Task: estimate the r²SCAN result for Mg8Y3Ca in P3m1.
Answer: energy above hull 7 meV/atom, cohesive energy 2.45 eV/atom, states at Fermi level 0.76 per eV per atom, unenhanced Sommerfeld coefficient 21.6 mJ/(mol K²) and density 2.61 g/cm³

Task: estimate the r²SCAN result for RuPd3Pt12 in P4/mmm.
Answer: energy above hull 9 meV/atom, cohesive energy 5.44 eV/atom, states at Fermi level 1.47 per eV per atom, unenhanced Sommerfeld coefficient 55.5 mJ/(mol K²), density 18.94 g/cm³ and formation energy with spin-orbit coupling -0.020 eV/atom

Task: estimate the r²SCAN result for PtPd3V in Cmcm.
Answer: energy above hull 15 meV/atom, cohesive energy 4.84 eV/atom, states at Fermi level 0.86 per eV per atom, unenhanced Sommerfeld coefficient 10.20 mJ/(mol K²), density 12.81 g/cm³ and formation energy with spin-orbit coupling -0.308 eV/atom

Task: estimate the r²SCAN result for Sn4GaZn3Ba2 in P-4m2.
Answer: energy above hull 3 meV/atom, cohesive energy 2.90 eV/atom, states at Fermi level 0.27 per eV per atom, unenhanced Sommerfeld coefficient 6.4 mJ/(mol K²), density 6.49 g/cm³ and formation energy with spin-orbit coupling -0.464 eV/atom

Task: estimate the r2SCAN+rVV10 result for Be2K3Cl8 in R-3m.
Answer: energy above hull 78 meV/atom, cohesive energy 3.46 eV/atom, states at Fermi level 0.97 per eV per atom, unenhanced Sommerfeld coefficient 29.6 mJ/(mol K²) and density 2.18 g/cm³

Task: estimate the r²SCAN result for Pt4La2LiGe3 in P-4m2.
Answer: energy above hull 0.0 meV/atom, cohesive energy 5.41 eV/atom, states at Fermi level 0.47 per eV per atom, unenhanced Sommerfeld coefficient 11.0 mJ/(mol K²), density 11.13 g/cm³ and formation energy with spin-orbit coupling -1.007 eV/atom

Q: What does r²SCAN give for V4NiGa in Cmmm?
A: The energy above hull is 10 meV/atom, the cohesive energy is 4.61 eV/atom, the states at Fermi level is 0.62 per eV per atom, the unenhanced Sommerfeld coefficient is 8.76 mJ/(mol K²) and the density is 7.19 g/cm³.

Task: estimate the r²SCAN result for La2Au2Sn in P4/mbm.
Answer: energy above hull 8 meV/atom, cohesive energy 4.52 eV/atom, states at Fermi level 0.50 per eV per atom, unenhanced Sommerfeld coefficient 5.95 mJ/(mol K²), density 9.83 g/cm³ and formation energy with spin-orbit coupling -0.942 eV/atom

Q: What does r²SCAN give for Sc8Ag2In in C2/m?
A: The energy above hull is 58 meV/atom, the cohesive energy is 3.86 eV/atom, the states at Fermi level is 0.75 per eV per atom, the unenhanced Sommerfeld coefficient is 19.5 mJ/(mol K²) and the density is 4.58 g/cm³.

Task: estimate the r2SCAN+rVV10 result for Bi3SbTe2 in C2/c.
Answer: energy above hull 105 meV/atom, cohesive energy 2.63 eV/atom, states at Fermi level 0.64 per eV per atom, unenhanced Sommerfeld coefficient 9.12 mJ/(mol K²), density 8.52 g/cm³ and formation energy with spin-orbit coupling -0.063 eV/atom

Task: estimate the r²SCAN result for Fe8CrNb3 in R3m.
Answer: energy above hull 41 meV/atom, cohesive energy 4.99 eV/atom, states at Fermi level 0.64 per eV per atom, unenhanced Sommerfeld coefficient 18.1 mJ/(mol K²) and density 8.03 g/cm³

Q: What does r²SCAN give for NiAs-type AlP?
A: The energy above hull is 309 meV/atom, the cohesive energy is 3.92 eV/atom, the states at Fermi level is 0.10 per eV per atom, the unenhanced Sommerfeld coefficient is 0.46 mJ/(mol K²) and the density is 3.01 g/cm³.
When AlP (F-43m) is measured, the cohesive energy is 193 kcal/mol. When AlP (zincblende, F-43m) is measured, the density is 2.42 g/cm³ (298 K).

Task: estimate the r²SCAN result for Sr3Au2 in R-3.
Answer: energy above hull 0.0 meV/atom, cohesive energy 3.14 eV/atom, states at Fermi level 0.54 per eV per atom, unenhanced Sommerfeld coefficient 6.30 mJ/(mol K²), density 6.56 g/cm³ and formation energy with spin-orbit coupling -0.698 eV/atom

Task: estimate the r²SCAN result for CoNi5 in P4/mmm.
Answer: energy above hull 7 meV/atom, cohesive energy 4.67 eV/atom, states at Fermi level 1.05 per eV per atom, unenhanced Sommerfeld coefficient 14.82 mJ/(mol K²) and density 9.26 g/cm³

Q: What does r²SCAN give for Sc6PtTe2 in P-62m?
A: The energy above hull is 15 meV/atom, the cohesive energy is 4.78 eV/atom, the states at Fermi level is 1.07 per eV per atom, the unenhanced Sommerfeld coefficient is 22.77 mJ/(mol K²), the density is 5.98 g/cm³ and the formation energy with spin-orbit coupling is -0.953 eV/atom.

Task: estimate the r2SCAN+rVV10 result for Ni2NbTeSe2 in P21/m.
Answer: energy above hull 25 meV/atom, cohesive energy 4.65 eV/atom, states at Fermi level 0.49 per eV per atom, unenhanced Sommerfeld coefficient 6.90 mJ/(mol K²), density 6.52 g/cm³ and formation energy with spin-orbit coupling -0.567 eV/atom